Task: estimate the r2SCAN result for Mg2TiNbN4 [P2/m].
Answer: elastic constant (C46) -10.4 GPa

Q: What does r2SCAN give for Ag1 Cu1 F6 In1 [C2/c]?
A: The elastic constant (C11) is 82.7 GPa, the elastic constant (C12) is 52.9 GPa, the elastic constant (C13) is 30.8 GPa, the elastic constant (C22) is 99.1 GPa, the elastic constant (C23) is 35.7 GPa and the elastic constant (C33) is 36.7 GPa.

Q: What does r2SCAN give for Co1 La4 Sn2 [P21/m]?
A: The elastic constant (C44) is 30.6 GPa, the elastic constant (C55) is 21.1 GPa, the elastic constant (C66) is 13.1 GPa, the elastic constant (C15) is 12.4 GPa, the elastic constant (C25) is 4.9 GPa and the elastic constant (C35) is -3.6 GPa.

Task: estimate the r2SCAN result for Ge2 Ir1 Sc3 Y3 [Amm2].
Answer: elastic constant (C44) 47.0 GPa, elastic constant (C55) 66.3 GPa and elastic constant (C66) 66.3 GPa

Q: What does r2SCAN+U give for As2 Ni2 O7 [P1]?
A: The elastic constant (C44) is 49.8 GPa, the elastic constant (C55) is 60.6 GPa, the elastic constant (C66) is 61.9 GPa, the elastic constant (C14) is 9.0 GPa, the elastic constant (C15) is -0.5 GPa and the elastic constant (C16) is 8.0 GPa.

Task: estimate the r2SCAN result for AgC3O5N5 [P21/c].
Answer: elastic constant (C44) 7.2 GPa, elastic constant (C55) 12.3 GPa, elastic constant (C66) 8.8 GPa, elastic constant (C15) 5.9 GPa, elastic constant (C25) 2.6 GPa and elastic constant (C35) 0.5 GPa

Task: estimate the r2SCAN+rVV10 result for Mg1 Rh1 Sr2 [R3m].
Answer: elastic constant (C11) 47.1 GPa, elastic constant (C12) 32.4 GPa, elastic constant (C13) 10.5 GPa, elastic constant (C33) 23.2 GPa, elastic constant (C44) 6.0 GPa and elastic constant (C14) 1.9 GPa

Task: estimate the r2SCAN result for Rh1 Ru1 V2 [Amm2].
Answer: elastic constant (C44) 113 GPa, elastic constant (C55) 109 GPa and elastic constant (C66) 102 GPa

Task: estimate the r2SCAN+rVV10 result for Ni2 Se1 Te2 V1 [P21/m].
Answer: elastic constant (C46) 14.3 GPa

Task: estimate the r2SCAN result for beta-RbNdMo2O8.
Answer: elastic constant (C11) 84.2 GPa, elastic constant (C12) 19.8 GPa, elastic constant (C13) 29.8 GPa, elastic constant (C22) 29.6 GPa, elastic constant (C23) 21.5 GPa and elastic constant (C33) 64.6 GPa

Task: estimate the r2SCAN+U result for Cr2 Mn3 Nb1 O24 P6 [P1].
Answer: elastic constant (C11) 177 GPa, elastic constant (C12) 86.0 GPa, elastic constant (C13) 82.3 GPa, elastic constant (C22) 193 GPa, elastic constant (C23) 106 GPa and elastic constant (C33) 217 GPa

Task: estimate the r2SCAN result for Cu1 Pd4 Sn2 Y1 [R-3m].
Answer: elastic constant (C11) 200 GPa, elastic constant (C12) 109 GPa, elastic constant (C13) 98.5 GPa, elastic constant (C33) 103 GPa, elastic constant (C44) 18.2 GPa and elastic constant (C14) -16.0 GPa